Calculated properties

r²SCAN+rVV10 run on tetragonal BaLuSb in I4/mmm, No. 139 finished: maximum local moment m_max = 0.28 μ_B, volume magnetization μ0M = 0.10 T, abs(P(EF)) = 56 %, magnetic energy difference ΔE = E_other − EFM (lowest-energy other order) = 19 meV per magnetic atom
DFT (r2SCAN) run on trigonal Mn₇As₈ in P3̄m1, No. 164 finished: maximum local moment m_max = 3.65 μ_B, volume magnetization μ0M = 1.04 T, abs(P(EF)) = 23 %, magnetic energy difference ΔE = E_other − EFM (lowest-energy other order) = 53 meV per magnetic atom